DFT results

When the (11-20) surface of LaPd2Ga [P63/mmc] (11.0 Å film) is calculated with r2SCAN, the surface energy γ is 1.15 J m-2. When a self-trapped hole in Ba2P2Se6 [P21/c] is calculated with r²SCAN+rVV10, the polaron self-trapping energy is 0.04 eV, the level position above the VBM is 0.36 eV and the lattice deformation energy is 0.32 eV. When rhombohedral double perovskite Ba2BiTaO6 is calculated with r2SCAN, the optical absorption threshold at 10 per micron is 3.582 eV, the optical reflectivity at a wavelength of 589 nm is 16.68 %, the refractive index at 589 nm is 2.380, the extinction coefficient κ (λ = 589 nm) is 0.000, the refractive index at 193 nm is 1.886 and the extinction coefficient κ (λ = 193 nm) is 1.519. When Na2Li2HfO4 (001) [No. 12] (6.1 Å slab) is calculated with r2SCAN (remark: doubtful: two programs disagree under PBEsol), the calculated bandgap energy is 3.53 eV. We ran PBEsol on Zr3Pt4Sb4 [No. 121] and found that its Debye temperature ΘD from the average sound velocity is 264.7 K. We ran HSE06 on Cs2AuHgCl [P4/nmm] and found that its calculated smallest valence-to-conduction band separation at the same k-point is 0.77 eV, its calculated band gap in the presence of spin-orbit coupling is 0.22 eV and its calculated smallest direct gap including spin–orbit coupling (SOC) is 0.72 eV. When spinel CoCr2O4 [Fd-3m] is calculated with r²SCAN+U, the average net Bader charge per Co atom is 1.37 e, the average net Bader charge per Cr atom is 1.85 e and the average net Bader charge per O atom is -1.27 e. When Zn2NiPoO6 [C2/c] is calculated with r²SCAN+U, the electronic density of states N(EF) with SO coupling is 0.03 per eV per atom. When a substitutional Mg impurity at the Al site in Cu3GaAl2Se6 [No. 5] (Wyckoff position 2b at (0, 0.75, 0.5), most favourable chemical potential limit for the defect) is calculated with r²SCAN with HSE06 band edges, the ΔEf(q = 0) with the Fermi energy at the VBM is 0.90 eV and the ΔEf(q = -1) with the Fermi energy at the VBM is 0.98 eV. We ran r2SCAN on CsGa2P5O16 [No. 7] and found that its B/G ratio is 1.57, its compressional wave velocity is 5.73 km s⁻¹, its transverse sound velocity is 3.36 km s⁻¹, its average acoustic velocity is 3.73 km s⁻¹, its Debye temperature TD is 464 K and its κL,min is 1.2 W m-1 K-1. We ran optB88-vdW on nickel disilicide [No. 225] (ε = +3% along [110], all other strain components zero) and found that its lowest zone-centre optic mode frequency (negative when imaginary) is 253.6 cm⁻¹. We ran HISS on PtZnSi4N4 [No. 132] and found that its atomic volume is 29.0 Å³ per atom.